{"formula": "MgSc8SiS10", "sg": "P-1, triclinic", "xc": "DFT (r2SCAN)", "modulus of rigidity [GPa]": 53, "modulus of elasticity [GPa]": 129}
{"formula": "Tl6TeO12", "sg": "R-3, rhombohedral", "xc": "DFT (r2SCAN)", "modulus of rigidity [GPa]": 43, "modulus of elasticity [GPa]": 117}
{"formula": "Ca2MgIr4Sn3", "sg": "P-4m2, tetragonal", "xc": "DFT (r2SCAN)", "modulus of rigidity [GPa]": 28.8, "modulus of elasticity [GPa]": 79.6, "Poisson ratio": 0.38, "crystallographic density D_x [g cm⁻³]": 9.77, "bulk modulus [GPa]": 111, "elastic anisotropy (universal index)": 0.59}
{"formula": "Zr3Ru3SiP2", "sg": "P-62m, hexagonal", "xc": "DFT (r2SCAN)", "modulus of rigidity [GPa]": 110, "modulus of elasticity [GPa]": 282, "Poisson ratio": 0.28, "crystallographic density D_x [g cm⁻³]": 7.99, "bulk modulus [GPa]": 218, "elastic anisotropy (universal index)": 0.10}
{"formula": "Ti6ZnAl2", "sg": "C2/m, monoclinic", "xc": "DFT (r2SCAN)", "modulus of rigidity [GPa]": 55.9, "modulus of elasticity [GPa]": 145, "Poisson ratio": 0.30, "crystallographic density D_x [g cm⁻³]": 4.55, "bulk modulus [GPa]": 119, "elastic anisotropy (universal index)": 4.8}
{"formula": "RbInMo6Se6", "sg": "P-6", "xc": "DFT (r2SCAN)", "modulus of rigidity [GPa]": 19, "modulus of elasticity [GPa]": 49}
{"formula": "Y2Pt3Ge5", "sg": "Cmc2_1, orthorhombic", "xc": "DFT (r2SCAN)", "modulus of rigidity [GPa]": 52, "modulus of elasticity [GPa]": 136}
{"formula": "RbPrSe2", "sg": "R-3m, rhombohedral", "xc": "r²SCAN+rVV10", "modulus of rigidity [GPa]": 23.1, "modulus of elasticity [GPa]": 57.7, "Poisson ratio": 0.25, "crystallographic density D_x [g cm⁻³]": 4.87, "bulk modulus [GPa]": 37.8, "elastic anisotropy (universal index)": 0.74}
{"formula": "ordered CaMg0.5Zn1.5Ge2", "sg": "P-4m2, tetragonal", "xc": "DFT (r2SCAN)", "modulus of rigidity [GPa]": 31.9, "modulus of elasticity [GPa]": 82.2, "Poisson ratio": 0.29, "crystallographic density D_x [g cm⁻³]": 4.95, "bulk modulus [GPa]": 65.2, "elastic anisotropy (universal index)": 0.42}
{"formula": "Ca2FeSn2", "sg": "C2/m", "xc": "DFT (r2SCAN)", "modulus of rigidity [GPa]": 33.8, "modulus of elasticity [GPa]": 83.0, "Poisson ratio": 0.23, "crystallographic density D_x [g cm⁻³]": 4.78, "bulk modulus [GPa]": 50.3, "elastic anisotropy (universal index)": 0.06}
{"formula": "SrSc4", "sg": "I4/mmm", "xc": "DFT (r2SCAN)", "modulus of rigidity [GPa]": 22.0, "modulus of elasticity [GPa]": 55.2, "Poisson ratio": 0.25, "crystallographic density D_x [g cm⁻³]": 3.00, "bulk modulus [GPa]": 36.8, "elastic anisotropy (universal index)": 0.98}
{"formula": "Y9In3O2", "sg": "P-3m1, trigonal", "xc": "DFT (r2SCAN)", "modulus of rigidity [GPa]": 42.2, "modulus of elasticity [GPa]": 106, "Poisson ratio": 0.25, "crystallographic density D_x [g cm⁻³]": 5.81, "bulk modulus [GPa]": 71.5, "elastic anisotropy (universal index)": 0.21}